When Sr3MgGeP4 (space group P21/c) is calculated with r2SCAN meta-GGA, the total spin moment per formula unit is 0.00 μB.

We ran r2SCAN+rVV10 on Ca3SrSiTe2 (space group C2) and found that its total spin moment per formula unit is 0.00 μB.

We ran r2SCAN meta-GGA on CuScSi (space group Cmcm) and found that its total spin moment per formula unit is 0.00 μB.

When TiCu2BaS4 (space group P2221) is calculated with r2SCAN+rVV10, the total spin moment per formula unit is 0.00 μB.

We ran r2SCAN meta-GGA on Ga3IrZr2 (space group P63/mmc) and found that its total spin moment per formula unit is 1.47 μB.

We ran DFT-LDA on Al4NiErGe2 (space group R-3m) (remark: 4f moments left out) and found that its total spin moment per formula unit is 0.00 μB.

We ran MS2 on Fe2CoNi (space group P-6m2) (remark: another spin order may be lower) and found that its total spin moment per formula unit is 7.50 μB.

We ran HSE06 hybrid DFT on Mo3Co (space group Pm-3n) and found that its total spin moment per formula unit is 2.83 μB.

We ran r2SCAN meta-GGA on AlGaAg2O4 (space group P-3m1) and found that its total spin moment per formula unit is 0.00 μB.

When SnCuDy3Se7 (space group P63) is calculated with r2SCAN+rVV10 (remark: 4f moments left out), the total spin moment per formula unit is 0.00 μB.

When VLi2OF4 (space group Cmcm) is calculated with r2SCAN+U (remark: the magnetic order is undecided), the total spin moment per formula unit is 1.00 μB.

We ran r2SCAN meta-GGA on AlMn4Ti3H (space group I-4m2) and found that its total spin moment per formula unit is 0.00 μB.

We ran r2SCAN+rVV10 on SnGa3Mn5Ti (space group Cm) and found that its total spin moment per formula unit is 15.78 μB.

We ran r2SCAN+U on layered lithium cobaltate (space group R-3m) and found that its total spin moment per formula unit is 0.00 μB.

We ran r2SCAN+rVV10 on Cs2CaSiTe4 (space group Fddd) and found that its total spin moment per formula unit is 0.00 μB.

When V11MgH8 (space group P4/mmm) is calculated with DFT (PBE), the total spin moment per formula unit is 0.00 μB.

When In7PtSe20 (space group P1) is calculated with r2SCAN+rVV10, the total spin moment per formula unit is 0.00 μB.

We ran r2SCAN meta-GGA on Bi2TlCsS4 (space group P2/m) and found that its total spin moment per formula unit is 0.00 μB.

When La2SeS2 (space group Pnma) is calculated with r2SCAN meta-GGA, the total spin moment per formula unit is 0.00 μB.

When manganese monotelluride (MnTe) (space group Fm-3m) is calculated with DFT-LDA (remark: not the ground state), the total spin moment per formula unit is 4.40 μB.

When NbTaSe4 (space group P-6m2) is calculated with r2SCAN+rVV10, the total spin moment per formula unit is 0.00 μB.

We ran DFT (PBE) on FeCo2BSn (space group P4/mmm) (remark: another spin order may be lower) and found that its total spin moment per formula unit is 1.41 μB.

When Ca11C2N10 (space group P42/mnm) is calculated with r2SCAN meta-GGA, the total spin moment per formula unit is 0.00 μB.

We ran r2SCAN0 on scandium orthoaluminate perovskite and found that its total spin moment per formula unit is 0.00 μB.